Calculated properties

[r2SCAN meta-GGA] Zr2NiAl3 (R-3m), (10-11) surface: F adsorption energy (r2SCAN) = -2.164 eV